DFT results

crystal  space group  theory  one-dimensional rms displacement of Ba atoms at 298 K [Å]  one-dimensional rms displacement of Hf atoms at 298 K [Å]  one-dimensional rms displacement of V atoms at 298 K [Å]  one-dimensional rms displacement of O atoms at 298 K [Å]
VHfBa2O6  I4/mmm, No. 139  r2SCAN+U  0.071  0.055  0.059  0.078